Simulation summary

barium tin arsenide (BaSn3As3) (R-3, No. 148) by r²SCAN+rVV10 => E_hull 81 meV per atom, atomisation energy per atom 3.53 eV per atom, N(E_F) 0.13 per eV per atom, bare linear specific-heat coefficient γ_b 2.24 mJ/(mol K²), density ρ 5.55 g/cm³, energy of formation including the spin-orbit interaction -0.415 eV per atom
scandium telluride (Sc3Te) (P4/mmm, No. 123) by r2SCAN => E_hull 113 meV per atom, atomisation energy per atom 4.17 eV per atom, N(E_F) 0.89 per eV per atom, bare linear specific-heat coefficient γ_b 8.40 mJ/(mol K²), density ρ 4.66 g/cm³, energy of formation including the spin-orbit interaction -0.579 eV per atom
Sc4CP (C2/c) by r2SCAN => E_hull 90 meV per atom, atomisation energy per atom 5.32 eV per atom, N(E_F) 0.56 per eV per atom, bare linear specific-heat coefficient γ_b 7.92 mJ/(mol K²), density ρ 3.16 g/cm³
NiRhIr6 intermetallic (P4/mmm, No. 123) by r2SCAN => E_hull 50 meV per atom, atomisation energy per atom 6.57 eV per atom, N(E_F) 0.86 per eV per atom, bare linear specific-heat coefficient γ_b 16.24 mJ/(mol K²), density ρ 19.78 g/cm³, energy of formation including the spin-orbit interaction 0.018 eV per atom
MoCo (R-3m) by r2SCAN => E_hull 97 meV per atom, atomisation energy per atom 5.08 eV per atom, N(E_F) 0.89 per eV per atom, bare linear specific-heat coefficient γ_b 4.20 mJ/(mol K²), density ρ 9.90 g/cm³
Sc3Au2Zn7 intermetallic (R-3m, No. 166) by r2SCAN => E_hull 64 meV per atom, atomisation energy per atom 2.85 eV per atom, N(E_F) 0.66 per eV per atom, bare linear specific-heat coefficient γ_b 18.7 mJ/(mol K²), density ρ 8.16 g/cm³, energy of formation including the spin-orbit interaction -0.418 eV per atom
Zr2Ir5Ga (Pbam) by r2SCAN => E_hull 0.0 meV per atom, atomisation energy per atom 7.08 eV per atom, N(E_F) 0.50 per eV per atom, bare linear specific-heat coefficient γ_b 9.44 mJ/(mol K²), density ρ 16.17 g/cm³, energy of formation including the spin-orbit interaction -0.832 eV per atom
ScPd4CuGa2 intermetallic (P4/mmm, No. 123) by r2SCAN => E_hull 44 meV per atom, atomisation energy per atom 4.41 eV per atom, N(E_F) 0.46 per eV per atom, bare linear specific-heat coefficient γ_b 8.64 mJ/(mol K²), density ρ 9.45 g/cm³